Computed values

Calculations on CoB2O4 (C2/c) with r2SCAN+U and HSE06 yield an optical dielectric constant of 3.36, an ε_ionic of 5.47, a refractive index of 1.83, a n_max − n_min of 0.029, a R (below Eg) of 0.086 and an electronic polarisability of 5.80 Å³ per formula unit. With HSE, we obtain for AsDyO₄ (I4₁/amd) an optical dielectric constant of 3.22, a refractive index of 1.79, a n_max − n_min of 0.110, a R (below Eg) of 0.081 and an electronic polarisability of 7.95 Å³ per formula unit. With HSE, we obtain for B₃CsO₅ (P2₁2₁2₁) an optical dielectric constant of 2.39, a refractive index of 1.55, a n_max − n_min of 0.044, a R (below Eg) of 0.046 and an electronic polarisability of 9.31 Å³ per formula unit. Experiment gives it a size of the birefringence of 0.0587 (single crystal, at 1064 nm). Calculations on O₉Sr₃TiV₂ (C2) with HSE yield an optical dielectric constant of 5.50, a refractive index of 2.34, a n_max − n_min of 0.042, a R (below Eg) of 0.162 and an electronic polarisability of 25.1 Å³ per formula unit. With HSE, we obtain for β-NaFeO2-type InLiS₂ an optical dielectric constant of 4.46, a refractive index of 2.11, a n_max − n_min of 0.040, a R (below Eg) of 0.128 and an electronic polarisability of 11.7 Å³ per formula unit. Measurements on it find a refractive index of 2.4208 (single crystal, at 425 nm, greatest principal value, as-grown). With r²SCAN, we obtain for CuKO (I4/mmm) an optical dielectric constant of 3.68, an ε_ionic of 2.56, a refractive index of 1.92, a n_max − n_min of 0.208, a R (below Eg) of 0.099 and an electronic polarisability of 6.60 Å³ per formula unit. With HSE, we obtain for F₈Sn₂Zr (C2/m) an optical dielectric constant of 2.71, a refractive index of 1.65, a n_max − n_min of 0.054, a R (below Eg) of 0.060 and an electronic polarisability of 15.9 Å³ per formula unit. Calculations on O₉P₃Sb (C222₁) with HSE yield an optical dielectric constant of 2.91, a refractive index of 1.70, a n_max − n_min of 0.024, a R (below Eg) of 0.068 and an electronic polarisability of 16.0 Å³ per formula unit. With HSE, we obtain for O₈Ti₃V (C222) an optical dielectric constant of 5.21, a refractive index of 2.28, a n_max − n_min of 0.301, a R (below Eg) of 0.153 and an electronic polarisability of 19.2 Å³ per formula unit. Calculations on GaOPSe₃ (P1) with HSE yield an optical dielectric constant of 5.03, a refractive index of 2.24, a n_max − n_min of 0.315, a R (below Eg) of 0.147 and an electronic polarisability of 20.0 Å³ per formula unit. With r²SCAN, we obtain for GaAl3O6 (R-3) an optical dielectric constant of 3.28, an ε_ionic of 7.64, a refractive index of 1.81, a n_max − n_min of 0.013, a R (below Eg) of 0.083 and an electronic polarisability of 9.04 Å³ per formula unit. With r²SCAN, we obtain for B2 ClCs an optical dielectric constant of 2.70. As measured, ClCs (Pm-3m) has an electronic permittivity of 2.62 (square of refractive index). Calculations on KIO4 (I41/a) with HSE yield an optical dielectric constant of 2.55, a refractive index of 1.60, a n_max − n_min of 0.025, a R (below Eg) of 0.053 and an electronic polarisability of 8.40 Å³ per formula unit. When it is measured, the refractive index is 1.6205 (tetragonal, at 589 nm). With HSE, we obtain for BeS₄Zn₃ (I-42m) an optical dielectric constant of 5.11, a refractive index of 2.26, a n_max − n_min of 0.006, a R (below Eg) of 0.150 and an electronic polarisability of 20.0 Å³ per formula unit. Calculations on GeO₃Sr (C2/c) with HSE yield an optical dielectric constant of 2.96, a refractive index of 1.72, a n_max − n_min of 0.045, a R (below Eg) of 0.070 and an electronic polarisability of 7.11 Å³ per formula unit. With r2SCAN and r2SCAN+rVV10, we obtain for GaK₂NaP₂ (Ibam) an optical dielectric constant of 5.75, an ε_ionic of 5.01, a refractive index of 2.40, a n_max − n_min of 0.358, a R (below Eg) of 0.169 and an electronic polarisability of 21.8 Å³ per formula unit.